Ba4SeS3 in Cmmm, electrons / HSE06 with spin–orbit coupling / peak relaxation-time-normalized power factor at 300 K: 10 ×10¹⁰ W/(m K² s) / peak relaxation-time-normalized power factor at 600 K: 29 ×10¹⁰ W/(m K² s) / peak relaxation-time-normalized power factor at 900 K: 53 ×10¹⁰ W/(m K² s)
antimony(III) telluride (Sb2Te3) in C2/m, No. 12, p-type conduction / r2SCAN with spin–orbit coupling (remark: The undoped crystal's own electrons and holes change the coefficient by 10 μV/K or more up to 10¹⁹ per cm³ at 600 K and up to 10²⁰ at 900 K, and the second set's often at heavier doping and lower temperature too. Those values, of which some even have their sign reversed, hang on the gap, and on giving electrons and holes the same relaxation time. r2SCAN usually makes a gap too narrow. HSE06 gives these bands a gap of 0.38 eV) / (S²σ/τ)_max at T = 300 K subject to abs(S) ≥ 100 μV/K: 9.8 ×10¹⁰ W/(m K² s)
Cd3O2S in Cc, electrons / HSE06 with spin–orbit coupling / peak relaxation-time-normalized power factor at 300 K: 1.5 ×10¹⁰ W/(m K² s) / peak relaxation-time-normalized power factor at 600 K: 4.3 ×10¹⁰ W/(m K² s) / peak relaxation-time-normalized power factor at 900 K: 7.7 ×10¹⁰ W/(m K² s)
Cu2YLaO4 in P-3m1, No. 164, electrons in the conduction band / HSE06 with spin–orbit coupling / peak relaxation-time-normalized power factor at 300 K: 15 ×10¹⁰ W/(m K² s) / peak relaxation-time-normalized power factor at 600 K: 34 ×10¹⁰ W/(m K² s) / peak relaxation-time-normalized power factor at 900 K: 48 ×10¹⁰ W/(m K² s)
SnZnCu2Te3Se in Cm, No. 8, p-type conduction / HSE06 with spin–orbit coupling / (S²σ/τ)_max at T = 300 K subject to abs(S) ≥ 100 μV/K: 3.9 ×10¹⁰ W/(m K² s) / (S²σ/τ)_max at T = 600 K subject to abs(S) ≥ 100 μV/K: 17 ×10¹⁰ W/(m K² s) / (S²σ/τ)_max at T = 900 K subject to abs(S) ≥ 100 μV/K: 39 ×10¹⁰ W/(m K² s)
KMnO4 in Pnma, electrons / r2SCAN with spin–orbit coupling (remark: The electrons are so heavy that they may hop rather than move in bands, which the calculation assumes) / peak relaxation-time-normalized power factor at 300 K: 12 ×10¹⁰ W/(m K² s) / peak relaxation-time-normalized power factor at 600 K: 13 ×10¹⁰ W/(m K² s) / peak relaxation-time-normalized power factor at 900 K: 12 ×10¹⁰ W/(m K² s)
AgGe2As3 in Cc, No. 9, electrons in the conduction band / r2SCAN with spin–orbit coupling (remark: The undoped crystal's own electrons and holes change the coefficient by 10 μV/K or more up to 10²⁰ per cm³ at 300 K, up to 10²⁰ at 600 K and up to 10²⁰ at 900 K, and the second set's often at heavier doping and lower temperature too. Those values, of which some even have their sign reversed, hang on the overlap, and on giving electrons and holes the same relaxation time. r2SCAN can close a real gap. HSE06 gives these bands no gap) / peak relaxation-time-normalized power factor at 300 K: 6.9 ×10¹⁰ W/(m K² s) / peak relaxation-time-normalized power factor at 600 K: 21 ×10¹⁰ W/(m K² s) / peak relaxation-time-normalized power factor at 900 K: 34 ×10¹⁰ W/(m K² s)
SrZr2F10 in C2/c, electrons / r2SCAN with spin–orbit coupling / peak relaxation-time-normalized power factor at 300 K: 6.6 ×10¹⁰ W/(m K² s) / peak relaxation-time-normalized power factor at 600 K: 12 ×10¹⁰ W/(m K² s) / peak relaxation-time-normalized power factor at 900 K: 13 ×10¹⁰ W/(m K² s)